Calculated properties

Co2Se in Cmcm
functional: PBEsol+DMFT
coefficient of the T-linear term in the electronic heat capacity: 18.429 mJ/(mol K²)

CaMgPd2Si2 in P-3m1
functional: PBEsol+DMFT
coefficient of the T-linear term in the electronic heat capacity: 5.922 mJ/(mol K²)

LaCo6Ge4 in P-6m2
functional: r²SCAN
energy above the convex hull: 81 meV atom⁻¹
E_coh per atom: 4.55 eV atom⁻¹
N(E_F): 0.46 per eV per atom
unenhanced Sommerfeld coefficient γ: 12.0 mJ/(mol K²)
ρ: 8.47 g/cm^3

Ba2EuNbO6 in C2/c
functional: r²SCAN
vib. entropy (50 K): 29 J/(mol K)
vib. entropy (100 K): 90 J/(mol K)
vib. entropy (200 K): 195 J/(mol K)
vib. entropy (298 K): 274 J/(mol K)
vib. entropy (600 K): 433 J/(mol K)
vib. entropy (1000 K): 556 J/(mol K)

B2PBi in R3m
functional: r²SCAN
entropy at 298.15 K: 72.44 J/(mol K)

TmFe2Ge2 in I4/mmm
functional: r²SCAN
energy above the convex hull: 0.0 meV atom⁻¹
N(E_F): 0.31 per eV per atom
unenhanced Sommerfeld coefficient γ: 3.70 mJ/(mol K²)
ρ: 8.68 g/cm^3
total magnetic moment μ_tot excluding 4f electrons: 5.26 μB per formula unit

LaMg3 in P63/mmc
functional: r²SCAN
energy above the convex hull: 58 meV atom⁻¹
E_coh per atom: 2.36 eV atom⁻¹
N(E_F): 0.90 per eV per atom
unenhanced Sommerfeld coefficient γ: 8.44 mJ/(mol K²)
ρ: 3.19 g/cm^3
experimental value: LaMg3 (Fm-3m): Sommerfeld coefficient = 3.7 mJ/(mol K²) (specific heat)

CrFe4Ir in F-43m
functional: r²SCAN
energy above the convex hull: 113 meV atom⁻¹
E_coh per atom: 4.88 eV atom⁻¹
N(E_F): 0.48 per eV per atom
unenhanced Sommerfeld coefficient γ: 6.72 mJ/(mol K²)
ρ: 10.25 g/cm^3
formation energy per atom including spin-orbit coupling: -0.001 eV atom⁻¹

BaIn3Bi4 in C2/m
functional: r2SCAN+rVV10
energy above the convex hull: 112 meV atom⁻¹
E_coh per atom: 2.78 eV atom⁻¹
N(E_F): 0.41 per eV per atom
unenhanced Sommerfeld coefficient γ: 7.84 mJ/(mol K²)
ρ: 8.39 g/cm^3
formation energy per atom including spin-orbit coupling: -0.233 eV atom⁻¹

Sc2RuNi in P4/mmm
functional: PET-OMAD-S (machine-learned potential)
softest optical mode frequency at q = 0 (negative if unstable): 140.5 cm^-1
orientation-averaged linear thermal expansion coefficient α_L(300 K): 10.15 ppm/°C
basal-plane linear expansion coefficient α_⊥ at 300 K: 6.862 ppm/°C
c-axis coefficient of thermal expansion (CTE) at 300 K: 16.73 ppm/°C
average Grüneisen parameter at 300 K: 1.500
heat capacity at constant pressure (300 K): 94.56 J/(mol K)

Ca2MnCrN4 in Pmmn
functional: r²SCAN
energy above the convex hull: 81 meV atom⁻¹
E_coh per atom: 4.69 eV atom⁻¹
N(E_F): 0.05 per eV per atom
unenhanced Sommerfeld coefficient γ: 0.96 mJ/(mol K²)
ρ: 3.80 g/cm^3

Cu4NiSi2S7 in C2, at 3 GPa
functional: PBEsol+DMFT
coefficient of the T-linear term in the electronic heat capacity: 34.66 mJ/(mol K²)

WFe2Ni6 in C2/m
functional: r²SCAN
energy above the convex hull: 155 meV atom⁻¹
E_coh per atom: 4.99 eV atom⁻¹
N(E_F): 0.90 per eV per atom
unenhanced Sommerfeld coefficient γ: 19.08 mJ/(mol K²)
ρ: 10.57 g/cm^3
formation energy per atom including spin-orbit coupling: 0.041 eV atom⁻¹

CaFe2P2 in I4/mmm
functional: r²SCAN
vib. entropy (50 K): 8.0 J/(mol K)
vib. entropy (100 K): 35.0 J/(mol K)
vib. entropy (200 K): 90.0 J/(mol K)
vib. entropy (298 K): 132.0 J/(mol K)
vib. entropy (600 K): 213.5 J/(mol K)
vib. entropy (1000 K): 276.0 J/(mol K)

CaNiPN in P4/nmm, (100) surface, 5.4 Å film
functional: PBEsol+DMFT
coefficient of the T-linear term in the electronic heat capacity: 3.784 mJ/(mol K²)

Nb2Fe3Co in R-3m
functional: r²SCAN
energy above the convex hull: 59 meV atom⁻¹
E_coh per atom: 5.30 eV atom⁻¹
N(E_F): 0.84 per eV per atom
unenhanced Sommerfeld coefficient γ: 11.88 mJ/(mol K²)
ρ: 8.38 g/cm^3

TiAg3 in P63/mmc
functional: PBEsol+DMFT
coefficient of the T-linear term in the electronic heat capacity: 21.800 mJ/(mol K²)

amorphous Sb40As26Se34
functional: r2SCAN+rVV10
remark: a learned potential made the glass
vibrational entropy at 300 K: 5.28 k_B per atom
zero-point energy: 22.5 meV atom⁻¹

Hf2TiNi2Pd2As4 in Pm
functional: r²SCAN
energy above the convex hull: 28 meV atom⁻¹
E_coh per atom: 5.00 eV atom⁻¹
N(E_F): 0.14 per eV per atom
unenhanced Sommerfeld coefficient γ: 3.6 mJ/(mol K²)
ρ: 9.58 g/cm^3
formation energy per atom including spin-orbit coupling: -0.782 eV atom⁻¹

Sr3Pd6Sn3AsP2 in Fmm2
functional: PBEsol+DMFT
coefficient of the T-linear term in the electronic heat capacity: 10.62 mJ/(mol K²)

La2Ni16Ga in R3m
functional: r²SCAN
energy above the convex hull: 36 meV atom⁻¹
E_coh per atom: 4.65 eV atom⁻¹
N(E_F): 1.03 per eV per atom
unenhanced Sommerfeld coefficient γ: 46.0 mJ/(mol K²)
ρ: 8.73 g/cm^3

La2AgIn in Fm-3m
functional: r²SCAN
energy above the convex hull: 18 meV atom⁻¹
E_coh per atom: 3.73 eV atom⁻¹
N(E_F): 0.83 per eV per atom
unenhanced Sommerfeld coefficient γ: 7.88 mJ/(mol K²)
ρ: 6.96 g/cm^3

Cu2AsSe2S in Cmc21
functional: r²SCAN
energy above the convex hull: 51 meV atom⁻¹
E_coh per atom: 3.29 eV atom⁻¹
N(E_F): 0.56 per eV per atom
unenhanced Sommerfeld coefficient γ: 7.92 mJ/(mol K²)
ρ: 4.92 g/cm^3

MgYCoCu3 in R3m
functional: PBEsol+DMFT
coefficient of the T-linear term in the electronic heat capacity: 13.254 mJ/(mol K²)